Compound  Space group  Case  Method  Cleavage energy [J/m2]
bismuth sulfide  R-3m  two-dimensional (2D) nanosheet, 1-layer  PBE+D3(BJ)  0.3
SnGeS2  Pmc2_1  two-dimensional (2D) nanosheet, 1-layer  rev-vdW-DF2  0.5
MnOF  Pnma  sheet, 2 layers  rev-vdW-DF2  0.3
CuSnO2  P4mm  two-dimensional (2D) nanosheet, 2 monolayers  PBE+D3(BJ)  0.4
InGaSe2  P3m1  two-dimensional (2D) nanosheet, 2 monolayers  PBE+D3(BJ)  0.3
SnSSe  P3m1  sheet, 5 layers  PET-OMAD-S+D3(BJ) (machine-learned potential)  0.6
CuZnAsBr  R3m  sheet, 1 layer  PBE+D3(BJ)  0.3
W2Mo2S7Se  Pm  sheet, 1 layer  PET-OMAD-S+D3(BJ) (machine-learned potential)  0.9
10H-lead iodide  -  two-dimensional (2D) nanosheet, 2 monolayers  PBE+D3(BJ)  0.2
ZrSnS2Se2  P2/m  sheet, 1 layer  PBE+D3(BJ)  0.4
Pt3Se4Te2  P3m1  two-dimensional (2D) nanosheet, 2 monolayers  PBE+D3(BJ)  0.8
cadmium chloride  R-3m  two-dimensional (2D) nanosheet, 3 monolayers  PBE+D3(BJ)  0.2
copper indium telluride  P-4m2  two-dimensional (2D) nanosheet, 5 monolayers  PBE+D3(BJ)  0.5
BP  P63/mmc  sheet, 3 layers  rVV10  0.4
Ge2SSe  P21/m  sheet, 2 layers  rev-vdW-DF2  0.5
beta-lead(II) oxide  Pbcm  two-dimensional (2D) nanosheet, 4 monolayers  r²SCAN+rVV10  0.4
WMo2S3Se3  Cm  sheet, 2 layers  PBE+D3(BJ)  0.6
1T-platinum diselenide  P-3m1  two-dimensional (2D) nanosheet, 2 monolayers  PBE+D3(BJ)  0.7
W4S7Te  Cm  two-dimensional (2D) nanosheet, 2 monolayers  PBE+D3(BJ)  0.6
HfSSe  P3m1  two-dimensional (2D) nanosheet, 2 monolayers  PET-OMAD-S+D3(BJ) (machine-learned potential)  0.7
r-boron nitride  -  two-dimensional (2D) nanosheet, 3 monolayers  vdW-DF2  0.4
gallium(II) sulfide  R3m  two-dimensional (2D) nanosheet, 1-layer  DFT-LDA  0.1
NbMoSe4  Cm  two-dimensional (2D) nanosheet, 2 monolayers  r²SCAN+D3(BJ)-ATM  0.4
arsenic triselenide  P2_1/c  two-dimensional (2D) nanosheet, 1-layer  MACE-MPA-0+D3(BJ) (machine-learned potential)  0.3